DFT results

| Formula | Space group | Method | Unit cell volume [Å³] | Number of formula units Z | Volume per atom [Å³] |
|---|---|---|---|---|---|
| Ir3PtSi4Y2 | P-4m2 | DFT-r2SCAN | 166.7 | 1 | 16.67 |